Compound, Symmetry, System, Method, Remark, Result, expt.
Mg2GeO4(111) with a WSe2(0001) overlayer, -, -, r²SCAN+rVV10, -, work of separation (WoS) 0.44 J/m2; smallest cross-interface atomic separation 2.96 Å; dipole potential step across the interface -0.43 eV, -
melt-quenched amorphous As31Ge7Se62, -, -, r²SCAN+rVV10, a learned potential made the glass; this method failed its lab check; its conductivities tend to be low, vibrational thermal conductivity at 600 K in the Allen–Feldman model 0.146 W/(m·K), -
antiperovskite Er3AlC, -, conduction-band electrons, HSE06 hybrid DFT, -, maximum PF/τ at 300 K 3.4 ×10¹⁰ W/(m K² s); maximum PF/τ at 600 K 9.5 ×10¹⁰ W/(m K² s); maximum PF/τ at 900 K 19 ×10¹⁰ W/(m K² s), -
SrTcO3, Pnma, "u: 2.5, j: 0.58, double counting: following, bands: r2scan, kelvin: 600", "r²SCAN+DMFT at 600 K with U = 2.5 eV and J = 0.58 eV, paramagnetic", -, maximum single-axis long-lived local moment of the paramagnetic phase from DMFT 2.29 μ_B; highest DMFT-calculated instantaneous local moment along the quantization axis 2.606 μ_B, -
Pd(001) on Mg2SiO4(100) (olivine structure), -, -, r²SCAN+rVV10 with HSE06 band edges, -, n-SBH 3.99 eV, -
Cu3Ti2Ta2O12, C2/m, -, r²SCAN+U, -, magnitude of C_Q(Ta) 560 MHz; highest Ta NQR frequency 108 MHz, -
CuP10, P-1, "Se on P's site, site 2i at 0.25 0.91 0.55", r²SCAN+rVV10 with HSE06 band edges, -, unpaired electron count at charge +1 0.00; unpaired electron count at charge 0 1; unpaired electron count at charge -1 0.00, -
GaIn3N2Sb2, Pm, -1.2% uniaxial strain along [001], WC, -, calculated band gap 0.0 eV, -
Ba3Bi2O8, R-3m, -, r2SCAN meta-GGA, -, atomic volume 19 Å³ per atom, -
OsSi, Pm-3m, -, r2SCAN meta-GGA, -, bulk modulus K 319 GPa, -
Ni5Sn7, I4mm, -, r2SCAN meta-GGA, -, mean atoms-in-molecules (AIM) charge on Ni -0.37 e; mean atoms-in-molecules (AIM) charge on Sn 0.27 e, -
Ga3AlN3As, Cm, "Cd substituting for Al (site 1 of 2), 1 in 4", DFT (PBEsol), doubtful: it relaxed to a cell whose proportions differ from the given one's by over 8%, N(E) within ~0.4 eV of E_F 0.052 states/eV per atom, -
InGeTe3, R-3, -, DFT (PBEsol), -, static dielectric constant κ 23, -
CdHOBr, P63mc, (0001)-plane biaxial strain: +1.5%, vdW-DF2, -, energy relative to the unstrained structure 1.918 meV per atom; avg. in-plane stress (+ = tension) 1.191 GPa, -
K2NiF4-type Sr2ZrO4, -, p-type carriers, HSE06+SOC, -, 600 K Seebeck coefficient when doped to 1e+18 carriers per cubic centimeter 721 μV K⁻¹; 600 K Seebeck coefficient when doped to 1e+19 carriers per cubic centimeter 522 μV K⁻¹; 600 K Seebeck coefficient when doped to 1e+20 carriers per cubic centimeter 326 μV K⁻¹; 600 K Seebeck coefficient when doped to 1e+21 carriers per cubic centimeter 145 μV K⁻¹, -
HfFeGa5, P4/mmm, -, HSE12s, -, atomic volume 16 Å³ per atom, -
Sr8Pd2Pt, C2/m, -, r2SCAN meta-GGA, -, Sr–Pt nearest-neighbor distance 2.95 Å; Sr–Pd nearest-neighbor distance 3.08 Å, -
BaLa2MnS5 (102) surface, I4/mcm, La termination above S, r2SCAN meta-GGA, -, azimuthally averaged tensile surface stress 0.3 N/m, -
Cu2HgGeSe2S2, Fmm2, -, r²SCAN+SOC, "The undoped crystal's own electrons and holes change the coefficient by 10 μV/K or more up to 10¹⁸ per cm³ at 300 K, up to 10¹⁹ at 600 K and up to 10²⁰ at 900 K, and the second set's often at heavier doping and lower temperature too. Those values, of which some even have their sign reversed, hang on the gap, and on giving electrons and holes the same relaxation time. r2SCAN usually makes a gap too narrow. HSE06 gives these bands a gap of 0.81 eV", Seebeck coefficient α at 300 K without doping -248 μV K⁻¹; Seebeck coefficient α at 600 K without doping -121 μV K⁻¹; Seebeck coefficient α at 900 K without doping -100 μV K⁻¹, -
C12H9Br2NO2S, P-1, -, HSE06 hybrid DFT, -, calculated minimum direct energy gap 4.22 eV; calculated E_gap with SO coupling 4.21 eV, -
Sb3AsN12, R3m, -, PET-OMAD-S (machine-learned potential), doubtful: it includes the strain energy of another functional's geometry, ΔH_f 1.0 eV atom⁻¹, -
ZnWO4, C2/c, -, r²SCAN+rVV10, -, bulk modulus K 68 GPa, "ZnWO4 (wolframite, P2/c): bulk modulus 145 GPa"
RhPd14Sb, Amm2, -, r2SCAN meta-GGA, -, Fermi-level DOS projected onto Rh 4d orbitals (per eV per Rh atom) 1.55; Fermi-level DOS projected onto Pd 4d orbitals (per eV per Pd atom) 1.16; Fermi-level DOS projected onto Sb 5s orbitals (per eV per Sb atom) 0.095; Fermi-level DOS projected onto Sb 5p orbitals (per eV per Sb atom) 0.22, -
C14H20ClN, P21, -, HSE06 hybrid DFT, -, calculated minimum direct energy gap 5.20 eV; calculated E_gap with SO coupling 5.14 eV, -
amorphous In76Ga18Zn6 oxide, -, -, r²SCAN+rVV10, a learned potential made the glass, harmonic vibrational heat capacity per unit mass at 500 K 0.440 kJ/(kg K); harmonic vibrational heat capacity per unit mass at 600 K 0.452 kJ/(kg K), -
Mo3Ge2Si4, I4/mmm, -, BEEF-vdW, -, N(E) within ~0.2 eV of E_F 0.109 states/eV per atom, -
YPd2Ga3 (10-11) surface, P6/mmm, a half layer of Ga termination above Pd, r2SCAN meta-GGA, -, azimuthally averaged tensile surface stress 1.6 N/m, -
Nb2MoAl, P42/mmc, spin-orbit: if heavy, r²SCAN with the coupling to phonons, -, Sommerfeld constant from r2SCAN with any spin-orbit coupling correction included 19.81 mJ/(mol K²), -
Rb3CrV2O8, P-3m1, -, r²SCAN+U shifted to the HSE06 gap, -, index of refraction at 589 nm for light polarized perpendicular to the c-axis 1.98; refractive index at 589 nm for light polarized along c 1.97, -
CeSnOS2, P4/nmm, -, r2SCAN meta-GGA, -, shear modulus of elasticity 32 GPa; E 83 GPa, -
Ba3Se2S, Immm, p-type carriers, r²SCAN+SOC, -, maximum PF/τ at 300 K 20 ×10¹⁰ W/(m K² s); maximum PF/τ at 600 K 44 ×10¹⁰ W/(m K² s); maximum PF/τ at 900 K 62 ×10¹⁰ W/(m K² s), -
Ti2Mn3Ru, P63/mmc, -, r2SCAN meta-GGA, -, V_zz(Ti) -0.66 ×10²¹ V/m²; EFG asymmetry (Ti) 0.16; magnitude of C_Q(Ti) 3.92 MHz; highest Ti NQR frequency 0.839 MHz; V_zz(Mn) 2.10 ×10²¹ V/m²; EFG asymmetry (Mn) 0.81, -